We ran r²SCAN on Hf$_2$ZrCo (P4/mmm) and found that its V$_{zz}$ at the Hf nucleus is 4.83 ×10²¹ V/m², its Hf quadrupolar asymmetry parameter η$_Q$ is 0.00, its absolute value of eQV_zz/h at the hafnium nucleus is 393 MHz, its maximum hafnium nuclear quadrupole resonance (NQR) frequency is 84.3 MHz, its V$_{zz}$ at the Zr nucleus is -0.22 ×10²¹ V/m² and its Zr quadrupolar asymmetry parameter η$_Q$ is 0.00.

We ran HSE06 + spin-orbit coupling on holes in the valence band of CaAlH$_5$ (P2$_1$/c) and found that its max. power factor/τ (Seebeck magnitude ≥ 100 μV/K, T = 300 K) is 4.0 ×10¹⁰ W/(m K² s).

When Na$_5$PuO$_6$ (C2/m) is calculated with r2SCAN shifted to the HSE06 gap, the refractive index at 589 nm in a direction 24° from the a axis is 2.02, the refractive index for 589 nm light polarised parallel to the b-axis is 2.03 and the n(589 nm) at 44° from c is 2.04.

When Rb$_2$NaCrF$_6$ (Fm$\bar{3}$m) is calculated with r2SCAN+U, the energy above the hull (EAH) is 0.0 meV/atom and the density is 4.04 g cm⁻³.